We ran r2SCAN+U on IrV₂O₅ in C2/c and found that its heat of formation is -1.94 eV per atom.

We ran r²SCAN on NaHSO4 in P21/c and found that its heat of formation is -1.62 eV per atom. In the lab, NaHSO4 (P-1) shows a formation enthalpy of -1125.5 kJ/mol (298 K).

We ran GGA-PBEsol on Mg₂LuAg in F4̄3m and found that its heat of formation is -0.14 eV per atom.

When SrCa₂Bi₂ in P3̄m1 is calculated with GGA-PBEsol, the heat of formation is -0.91 eV per atom.

We ran r2SCAN+U on LuV₂O₆ in P1̄ and found that its heat of formation is -2.87 eV per atom.

We ran r²SCAN on FeNbO4 in C2/m and found that its heat of formation is -2.39 eV per atom.

We ran r²SCAN on NaSbSeS in R3m and found that its heat of formation is -0.73 eV per atom.

When Pd₉InSn₂ in P4/mmm is calculated with r²SCAN, the heat of formation is -0.49 eV per atom.

We ran r2SCAN+U+rVV10 on C₄H₈MnN₂O₆ in C2/c and found that its heat of formation is -0.86 eV per atom.

We ran PET-OMat-S (machine-learned potential) on AsS in Cmc21 (remark: doubtful: it includes the strain energy of another functional's geometry) and found that its heat of formation is 0.14 eV per atom. In the lab, AsS (realgar (α), P21/c) shows a formation enthalpy of -34.5 kJ/mol (298 K).

When Ca2NiWO6 in Fm-3m is calculated with r2SCAN+U, the heat of formation is -2.52 eV per atom.

We ran r²SCAN on U₂ReGe₁₀ in P4/mmm and found that its heat of formation is -0.05 eV per atom.

We ran MACE-MPA-0 (a learned potential that was trained on PBE), at its own relaxed structure and not DFT's on PtS in P4₂/mmc and found that its heat of formation is -0.42 eV per atom. As measured, it has a formation enthalpy of -20.18 kcal/mol (298 K).

We ran vdW-DF-cx on YGe₂ in C2/m (remark: doubtful: it includes the strain energy of another functional's geometry) and found that its heat of formation is -0.61 eV per atom.

We ran HSE on Na5SiAs3 in P21/c and found that its heat of formation is -0.49 eV per atom.

We ran r2SCAN+rVV10 on Fr₂PdH₄ in P4₂/mnm and found that its heat of formation is -0.31 eV per atom.